Calculated properties

Sc16Cu32Ga15P in Im-3m; r2SCAN; volume of the conventional unit cell (128 atoms): 1838 Å³; volume per atom: 14.36 Å³